First-principles data

| compound | symmetry | method | remark | ΔH_mix relative to Co3Ni (P-6m2) and Co3Pd (P-6m2) [meV/atom] |
|---|---|---|---|---|
| Co12Ni3Pd | P-6m2 | HSE | doubtful: it includes the strain energy of another functional's geometry | -15.31 |